## Pb₃ZnS₄ [P4/mmm]
HISS results
conventional cell volume: 196.3 Å³
number of formula units Z: 1

## Sr₂AuZn₄Ga₃ [P4̄m2]
r²SCAN results
conventional cell volume (Z = 1): 204.4 Å³
volume per atom: 20.44 Å³

## Cu₃Zn [P4/mmm]
r2SCAN+SOC results
conventional cell volume (4 atoms): 47.77 Å³

## BaMo3S6 [Amm2]
r²SCAN results
conventional cell volume (20 atoms): 451.2 Å³

## B3NPAs [P3m1]
GGA-PBE results
conventional cell volume (12 atoms): 126.7 Å³
volume per atom: 10.56 Å³

## GaF [Imma]
PET-OMAD-S+D3(BJ) (machine-learned potential) results
conventional cell volume: 132.4 Å³
number of atoms in the cell: 8
volume per atom: 16.55 Å³

## BiV₄₇N₂₄ [Cm]
r²SCAN results
conventional cell volume: 1513 Å³
number of formula units Z: 2
volume per atom: 10.51 Å³

## Sc₃GaO [P6₃/mmc]
GGA-PBEsol results
conventional cell volume: 161.5 Å³
number of formula units Z: 2

## Hg₃Ga [P6₃/mmc]
r²SCAN results
conventional cell volume (Z = 2): 193.2 Å³

## hcp Ni [P63/mmc]
r2SCAN-L results
conventional cell volume (2 atoms): 21.43 Å³
volume per atom: 10.71 Å³

## Al₂PAs [R3m]
GGA-PBEsol results
conventional cell volume (hexagonal axes): 259.9 Å³
number of atoms in the cell: 12

## Er₂Pt₂Sn [P4/mbm]
GGA-PBE results
conventional cell volume: 217.5 Å³
number of formula units Z: 2

## SrCaAsN [Cmcm]
SevenNet-l3i5 (machine-learned potential) results
conventional cell volume: 354.5 Å³
number of atoms in the cell: 16

## Rb5TcO4F2 [Amm2]
r²SCAN results
conventional cell volume: 536.2 Å³
number of formula units Z: 2
volume per atom: 22.34 Å³

## NiPtSi₄ [P4/mmm]
HSE results
conventional cell volume: 86.53 Å³
number of atoms in the cell: 6

## HgO [Pm3̄m]
r2SCAN+rVV10 results
conventional cell volume (2 atoms): 26.04 Å³

## SmVB₄ [Pbam]
r²SCAN results
conventional cell volume (Z = 4): 249.4 Å³
volume per atom: 10.39 Å³

## Ca3Bi2 [P-3m1]
r2SCAN+rVV10 results
conventional cell volume (Z = 1): 175.0 Å³

## Zn₃TeO₆ [R3]
r²SCAN results
conventional cell volume (hexagonal axes, 30 atoms): 321.9 Å³

## Hf2TiNbN4 [I-4m2]
GGA-PBE results
conventional cell volume (Z = 2): 175.8 Å³

## P2S2Se [Immm]
GGA-PBEsol results
conventional cell volume (10 atoms): 179.8 Å³

## CaZr(BO3)2 [R-3]
rev-vdW-DF2 results
conventional cell volume (hexagonal axes): 341.1 Å³
number of formula units Z: 3

## Zn₂GeS₄ [I4̄]
r²SCAN results
conventional cell volume (14 atoms): 289.2 Å³

## CdSnSSe [P4/mmm]
DFT-LDA results
conventional cell volume: 88.62 Å³
number of formula units Z: 1
volume per atom: 22.15 Å³

## In₃Ga₂P₅ [P4/mmm]
PET-OMat-S (machine-learned potential) results
conventional cell volume: 216.8 Å³
number of atoms in the cell: 10

## Ir₃AgCu₄ [Cm]
GGA-PBEsol results
conventional cell volume (16 atoms): 211.8 Å³

## PtNi2 [P-3m1]
GGA-PBEsol results
conventional cell volume: 36.83 Å³
number of atoms in the cell: 3

## NaLi2CoF6 [R3]
r2SCAN+U results
conventional cell volume (hexagonal axes): 319.5 Å³
number of atoms in the cell: 30

## ZnAsP [I2₁2₁2₁]
r2SCAN+SOC results
conventional cell volume: 239.5 Å³
number of formula units Z: 4

## KLaCr₂O₆ [P4/mmm]
PET-OMat-S (machine-learned potential) results
conventional cell volume (Z = 1): 116.8 Å³

## rock-salt ZrN [Fm-3m]
AM05 results
conventional cell volume: 94.33 Å³
number of atoms in the cell: 8

## HfGeO4 [Pmmn]
MACE-MPA-0 (machine-learned potential) results
remark: doubtful: it relaxed to a cell whose proportions differ from the given one's by over 8%
conventional cell volume (Z = 2): 134.8 Å³
volume per atom: 11.23 Å³